DFT results

Li7Cu (space group Cmmm) / MS2 / calculated bandgap 0.00 eV
HgNiCl5 (space group C2/c) / HSE06 / calculated bandgap 1.30 eV
EuCdP2O7 (space group P-1) / HSE06 / calculated bandgap 1.57 eV
Cu3TeS3Cl (space group R3m) / HSE06 / calculated bandgap 1.91 eV
TiNi2Si6 (space group P-3m1), (10-10) face, 6.4 Å slab / PBEsol / calculated bandgap 0.00 eV
Ta4Cr (space group R-3m) / HSE06 / calculated bandgap 0.00 eV
CoRh2Se6 (space group C2/m) / HSE06 / calculated bandgap 0.00 eV
Ta8Co (space group I4/mmm), (001) plane strained biaxially by -3%, remaining dimensions unchanged / PBEsol / calculated bandgap 0.00 eV